DFT results

1. Ba3AgBi2O9 (P-3m1): DFT (r2SCAN) partial DOS of Ag 4d states at E<sub>F</sub> per eV and Ag atom 1.17, partial DOS of Ba 5d states at E<sub>F</sub> per eV and Ba atom 0.002, partial DOS of Bi 6s states at E<sub>F</sub> per eV and Bi atom 0.077, partial DOS of Bi 6p states at E<sub>F</sub> per eV and Bi atom 0.067, partial DOS of O 2p states at E<sub>F</sub> per eV and O atom 0.25
2. LaIr<sub>4</sub>In<sub>2</sub>Ge<sub>4</sub> (No. 121): DFT (r2SCAN) partial DOS of Ge 4p states at E<sub>F</sub> per eV and Ge atom 0.15